Computed values

According to r2SCAN+rVV10, Cs2Pr2PaSe6 (C2/m, #12) has a shortest Pa–Se bond length of 2.87 angstrom, a shortest Pr–Se bond length of 2.99 angstrom and a shortest Cs–Se bond length of 3.61 angstrom.